formula  space group  case  theory  density of states within about 0.2 eV of the Fermi level [states/eV per atom]  spin polarisation near the Fermi level [%]  largest spin moment on one atom [μB]
TiCo₃Al₂ (1 1 0)  #123  4.1 Å thick layer  GGA-PBEsol  1.148  -29.18  0.371